Formula & Symmetry & Method & Cell volume (Z = 4) [Å³] \\
\hline
AuCu7 & Fm-3m & DFT (LDA) & 379.5 \\